Mg2ZnSi [Amm2] by r2SCAN meta-GGA => unit cell volume 149.8 Å³, number of formula units Z 2
Al1 B1 Mn6 Sb1 [P-6] by PET-OMat-S (machine-learned potential) => cell volume V (Z = 1) 114.5 Å³, volume per atom 12.72 Å³
Cr1 Li1 O4 Pt1 [Imma] by DFT (PBEsol) => volume of the conventional unit cell 297.6 Å³, number of formula units Z 4, volume per atom 10.63 Å³
Po2 Te3 Th1 [Cmcm] by r2SCAN+D4 => unit-cell volume 954.5 Å³, number of formula units Z 4
As1 Cs1 Sn1 [P6_3mc] by r2SCAN meta-GGA => unit cell volume (Z = 2) 217.3 Å³, volume per atom 36.21 Å³
Al3Zr [P4/mmm] by rSCAN => volume of the unit cell 71.04 Å³, number of formula units Z 1
Ge1 Te4 Th4 [C2/m] by r2SCAN+rVV10 => volume of the unit cell 595.3 Å³, number of formula units Z 2, volume per atom 33.07 Å³
Hf2 O8 Ti1 Zr1 [R3m] by r2SCAN+D3(BJ)-ATM => volume of the conventional unit cell (hexagonal axes) 374.2 Å³, number of atoms in the cell 36
Cu1 Ga1 Se2 [P6_3/mmc] by MACE-MPA-0 (machine-learned potential) => cell volume V (Z = 2) 187.3 Å³, volume per atom 23.42 Å³
B2 La1 Ru3 [P6/mmm] by DFT (PBEsol) => conventional cell volume 79.77 Å³, number of atoms in the cell 6
Ni1 Sn1 V6 [Pm-3] by DFT (PBEsol) => volume of the conventional unit cell (8 atoms) 108.1 Å³, volume per atom 13.51 Å³
Cu4 In1 Re1 [F-43m] by DFT-LDA => cell volume V (24 atoms) 305.0 Å³